Computed values

Mn2FeCoNi12 [I4/mmm] by LDA (VWN) (remark: another spin order may be lower) → M_tot 17.56 μB per formula unit
MgTa₂N₄ [Cc] by r²SCAN → M_tot 0.00 μB per formula unit
ThCu2Sn2 [P4/nmm] by r²SCAN → M_tot 0.00 μB per formula unit
La₂Co₂SnSi [P4mm] by N12 → M_tot 0.87 μB per formula unit
Mg₄Ir₅Ga₃ [I-4m2] by r²SCAN → M_tot 0.00 μB per formula unit
MnPS₃ [C2/m] by vdW-DF3-opt2 (remark: in its own antiferromagnetic order) → M_tot 0.00 μB per formula unit
Pt₅AlP [P4/mmm] by r²SCAN → M_tot 0.00 μB per formula unit
NaNi₅O₆ [C2/m] by r²SCAN → M_tot 1.00 μB per formula unit
RbReN₃Cl₅ [Immm] by r2SCAN+rVV10 → M_tot 0.00 μB per formula unit
MnFe₂Ni [P4/mmm] by PBEsol+SOC (remark: doubtful) → M_tot 2.80 μB per formula unit
ZrOsAs [Pnma] by r²SCAN → M_tot 0.00 μB per formula unit
Rb₂CrF₆ [Fm-3m] by GGA-PBE → M_tot 2.00 μB per formula unit